Computed values

r²SCAN predicts that Hf2SnP in P63/mmc has a R(450 nm) of 48 %, a R(550 nm) of 49 %, a R(633 nm) of 50 % and a R(650 nm) of 51 %.
r²SCAN+rVV10 gives In2Se (indium(I) selenide) in P63/mmc a R(450 nm) of 59 %, a R(550 nm) of 56 %, a R(633 nm) of 56 % and a R(650 nm) of 57 %.
r²SCAN gives TaNbRuRh in I-4m2 a R(450 nm) of 62 %, a R(550 nm) of 59 %, a R(633 nm) of 57 % and a R(650 nm) of 56 %.
r²SCAN gives ScCo4Cu in F-43m a R(450 nm) of 53 %, a R(550 nm) of 61 %, a R(633 nm) of 66 % and a R(650 nm) of 68 %.
r²SCAN+rVV10 gives Hg3Tl4O2 in C2/m a R(450 nm) of 47 %, a R(550 nm) of 46 %, a R(633 nm) of 48 % and a R(650 nm) of 49 %.
r²SCAN gives Y5MgAu6 in Immm a R(450 nm) of 35 %, a R(550 nm) of 42 %, a R(633 nm) of 57 % and a R(650 nm) of 60 %.
r²SCAN gives Mg2In5Bi in Pbam a R(450 nm) of 84 %, a R(550 nm) of 84 %, a R(633 nm) of 84 % and a R(650 nm) of 84 %.
r²SCAN gives TiPd6Cu2 in C2/m a R(450 nm) of 62 %, a R(550 nm) of 63 %, a R(633 nm) of 67 % and a R(650 nm) of 68 %.
r²SCAN gives Ti2Ni3Zn in P4/mmm a R(450 nm) of 50 %, a R(550 nm) of 46 %, a R(633 nm) of 42 % and a R(650 nm) of 43 %.
r²SCAN predicts that CaAu2SnGe in P4/nmm has a R(450 nm) of 50 %, a R(550 nm) of 44 %, a R(633 nm) of 43 % and a R(650 nm) of 46 %.
r²SCAN predicts that La2Pd4As3P in P-4m2 has a R(450 nm) of 45 %, a R(550 nm) of 44 %, a R(633 nm) of 41 % and a R(650 nm) of 41 %.
r²SCAN predicts that BaNiGe3 in Cmcm has a R(450 nm) of 50 %, a R(550 nm) of 53 %, a R(633 nm) of 55 % and a R(650 nm) of 56 %.